Calculated properties

Crystal; Space group; Method; Result
Ga5AlNi4V2; I4/mmm; r2SCAN meta-GGA; "unit cell volume 299.8 Å³; number of formula units Z 2"
hexagonal CdTe; -; Stillinger-Weber (force field); unit cell volume (Z = 2) 135.9 Å³